Simulation summary

When InMoOF2 in P4/mmm is calculated with DFT (PBEsol), the unit cell volume (Z = 1) is 70.75 Å³ and the volume per atom is 14.15 Å³.
We ran optB86b-vdW on BaTe2S in Cmcm and found that its unit cell volume is 515.7 Å³ and its number of atoms in the cell is 16.
We ran r2SCAN+rVV10 on Tl2SnS3 in C2/m and found that its volume of the unit cell (Z = 4) is 651.1 Å³.
When V4InTe8 in C2/m is calculated with r2SCAN+rVV10, the cell volume is 701.5 Å³, the number of formula units Z is 2 and the volume per atom is 26.98 Å³.
When AlPtCa in P-62m is calculated with r2SCAN meta-GGA, the cell volume V is 177.1 Å³, the number of formula units Z is 3 and the volume per atom is 19.68 Å³.
We ran r2SCAN+rVV10 on AlYAs2 in P2_1/c and found that its unit cell volume is 382.4 Å³, its number of formula units Z is 4 and its volume per atom is 23.90 Å³.
We ran DFT (PBEsol) on Zn4CdMgTe6 in Cm and found that its unit-cell volume is 716.1 Å³ and its number of atoms in the cell is 24.
When NaHSe in Ama2 is calculated with r2SCAN+D3(BJ) (remark: doubtful: it relaxed to a cell whose proportions differ from the given one's by over 8%), the cell volume is 251.6 Å³ and the number of atoms in the cell is 12.
We ran r2SCAN meta-GGA on AuRhTa2 in I4/mmm and found that its unit cell volume (Z = 2) is 130.2 Å³.
We ran r2SCAN+rVV10 on GaGeSbSe4 in R3m and found that its conventional cell volume (hexagonal axes) is 507.3 Å³ and its number of atoms in the cell is 21.
When Al3Rh2 in P-3m1 is calculated with r2SCAN meta-GGA, the cell volume is 76.36 Å³ and the number of atoms in the cell is 5.
We ran MACE-MPA-0+D3(BJ) (machine-learned potential) on In2Al2PBi3 in Pmm2 and found that its conventional cell volume (Z = 1) is 248.9 Å³ and its volume per atom is 31.11 Å³.
When InNi2Dy4Ge4 in C2/m is calculated with DFT (PBE), the cell volume is 440.7 Å³ and the number of atoms in the cell is 22.
When Ca5SrO6 in C2/m is calculated with r2SCAN+rVV10, the cell volume is 341.0 Å³ and the number of formula units Z is 2.
When Hf4Zn2N3 in P-3m1 is calculated with r2SCAN meta-GGA, the volume of the conventional unit cell is 123.7 Å³ and the number of formula units Z is 1.
When Ti6Cd2Cu in Fmmm is calculated with r2SCAN+SOC, the conventional cell volume (Z = 4) is 617.3 Å³ and the volume per atom is 17.15 Å³.
We ran r2SCAN meta-GGA on Ca3Si2O6(OH)2·2H2O in Cc and found that its unit cell volume (Z = 4) is 852.6 Å³ and its volume per atom is 10.15 Å³.
We ran r2SCAN meta-GGA on Mg3La2YZn6In3 in F222 and found that its unit cell volume is 1319 Å³ and its number of formula units Z is 4.
When Mg18Ba5Ge13 in P-62m is calculated with r2SCAN meta-GGA, the cell volume is 839.9 Å³ and the number of formula units Z is 1.
We ran SevenNet-0+D3(BJ) (machine-learned potential) on NbLaO4 in P2/c and found that its unit-cell volume is 166.5 Å³ and its number of formula units Z is 2.
When ScHAt2 in P6_3/mmc is calculated with HSE06+D3, the cell volume V (Z = 2) is 206.5 Å³.
When monoclinic NbAlO4 is calculated with r2SCAN+rVV10, the volume of the conventional unit cell (24 atoms) is 280.5 Å³.
We ran MS0 on BaFBr in Pnma and found that its volume of the conventional unit cell (12 atoms) is 382.2 Å³.
When TaTiCrO6 in P4_2nm is calculated with r2SCAN meta-GGA, the unit cell volume is 192.4 Å³, the number of atoms in the cell is 18 and the volume per atom is 10.69 Å³.